Calculated properties

* titanium (Im-3m, no. 229): DFT (PBEsol) unit cell volume 32.89 Å³, number of atoms in the cell 2, volume per atom 16.45 Å³
* BeZnTeSe (P1, no. 1): r2SCAN meta-GGA unit cell volume 272.7 Å³, number of formula units Z 3
* CeCrOsO6 (Pna21, no. 33): r2SCAN+U unit cell volume (36 atoms) 418.3 Å³
* Fe2Pt8Co5Ni (I-42m, no. 121): DFT (PBE) unit cell volume 434.8 Å³, number of formula units Z 2
* NbZn2 (I4/mmm, no. 139): HSE03 unit cell volume 92.74 Å³, number of atoms in the cell 6, volume per atom 15.46 Å³
* BaSr3SnS5 (Cm, no. 8): DFT (PBEsol) unit cell volume (Z = 2) 546.4 Å³, volume per atom 27.32 Å³
* YCuBi2 (P4/nmm, no. 129): DFT (PBEsol) unit cell volume 190.2 Å³, number of formula units Z 2, volume per atom 23.77 Å³
* ordered In0.75Ga0.25Sb (R-3m, no. 166): MACE-MPA-0 (machine-learned potential) unit cell volume (hexagonal axes, 24 atoms) 657.9 Å³
* TiO3 (Cmcm, no. 63): rev-vdW-DF2 unit cell volume 166.7 Å³, number of atoms in the cell 16, volume per atom 10.42 Å³
* basic lead chromate (C2/m, no. 12): r2SCAN meta-GGA unit cell volume (Z = 4) 519.7 Å³
* Sr2ScNbO6 (I4/m, no. 87): SevenNet-l3i5 (machine-learned potential) unit cell volume 271.0 Å³, number of formula units Z 2, volume per atom 13.55 Å³
* Mg2La3Cd (Amm2, no. 38): r2SCAN meta-GGA unit cell volume (Z = 2) 354.0 Å³, volume per atom 29.50 Å³
* MgZr2Sn (I4/mmm, no. 139): r2SCAN meta-GGA unit cell volume 173.4 Å³, number of atoms in the cell 8
* Cu2Se3 (C2, no. 5): r2SCAN+rVV10 unit cell volume 192.9 Å³, number of formula units Z 2
* nickel(II) sulfide (Fm-3m, no. 225): DFT (PBEsol) unit cell volume (Z = 4) 100.9 Å³, volume per atom 12.61 Å³
* Zr6CrSb2 (P-62m, no. 189): HSE06 hybrid DFT unit cell volume (9 atoms) 191.8 Å³, volume per atom 21.32 Å³